First-principles data

## C2 Er2 Lu1 (Fddd, no. 70)
r2SCAN results
remark: 4f moments left out; the magnetic order is undecided
net magnetic moment: 0.98 μB/formula unit

## Cd2 Cu1 Mg1 O4 (Cmmm, no. 65)
PBEsol results
remark: another spin order may be lower
magnetic moment per formula unit: 0.99 μB